Calculated properties

r²SCAN run on Ba2Nb5O9 [P4/mmm] finished: γ (most stable face and termination) = 1.00 J/m^2
r²SCAN run on KLa3Te4 [R-3m] finished: γ (most stable face and termination) = 0.39 J/m^2, WF of the most easily formed facet in its most stable termination = 0.91 eV